Formula; Symmetry; System; Method; Remark; Result
PKU-5 (Al4B6O15); -; N on O's site, site 9b at 0.15 0.12 0.86, in the growth that favours it most; r2SCAN with HSE06 band edges; further charges may be stable; "defect formation energy at the valence band maximum (q = 0) 3.31 eV; defect formation energy at the valence band maximum (q = -1) 6.72 eV"
monolayer h-BN on Co(0001); -; -; r2SCAN+rVV10; -; "unrelaxed work of adhesion 1.161 J/m^2; vertical separation dz at the interface 2.124 Å; contact work function 5.003 eV; E_vac(with sheet) − E_vac(without sheet) -1.564 eV"
MgZn2S3; Imm2; -; r2SCAN+rVV10; -; compression modulus 74 GPa
Hf7ZrO16; I-4m2; -; DFT (r2SCAN); -; "self-trapped electron level depth 1.82 eV; electron self-trapping energy 0.77 eV; depth of the small electron polaron state localised on zirconium 1.82 eV"
Cs2BaPb4; Cmcm; -; DFT (r2SCAN); -; average volume per atom 47 Å³ per atom
TlCdCl3; Pnma; electrons as charge carriers; r2SCAN + SOC; -; "Seebeck coefficient S at T = 300 K and doping concentration 1e+18 cm⁻³ -543 uV/K; Seebeck coefficient S at T = 300 K and doping concentration 1e+19 cm⁻³ -344 uV/K; Seebeck coefficient S at T = 300 K and doping concentration 1e+20 cm⁻³ -148 uV/K; Seebeck coefficient S at T = 300 K and doping concentration 1e+21 cm⁻³ -24 uV/K"
Ni5SnAs2; Cmcm; -; DFT (r2SCAN); -; enthalpy of formation -0.2 eV per atom
Tl3MoF7; Cm; -; r2SCAN+U; -; "shortest Mo–F bond length 2.00 Å; shortest Tl–F bond length 2.60 Å"